N3 Sc1 Y2 (P-3m1, trigonal) was studied in r2SCAN's bands fitted to HSE06's (with spin-orbit coupling), where its band gap of the bands used, in HSE06 with spin-orbit coupling equals 0.98 eV.

Ag1 Au1 Si1 Te4 Zn1 (I-4, tetragonal) (temperature: 600, bands: hse06, carriers: holes, doping: 19) was studied in r2SCAN's bands fitted to HSE06's (with spin-orbit coupling), where its band gap of the bands used, in HSE06 with spin-orbit coupling equals 0.82 eV.

Cu2ZnSiTeS3 (Cm) was studied in r2SCAN's bands fitted to HSE06's (with spin-orbit coupling), where its band gap of the bands used, in HSE06 with spin-orbit coupling equals 1.85 eV.

Pd1 S1 Se1 (Pca21, orthorhombic) (temperature: 900, bands: hse06, carriers: electrons, doping: 19) was studied in r2SCAN's bands fitted to HSE06's (with spin-orbit coupling), where its band gap of the bands used, in HSE06 with spin-orbit coupling equals 0.80 eV.